Calculated properties

[DFT-PBE] tetragonal Cs5Tl4I9 (space group I4/mmm): magnetic moment = 0.00 μB per formula unit